First-principles data

| Compound | Space group | System | Functional | Surface ionization energy [eV] |
|---|---|---|---|---|
| (0001) rhombohedral BaMg2P2O8 surface | R-3 | a half-occupied layer of Ba termination above O, from the bulk band edges | HSE06 | 6.17 |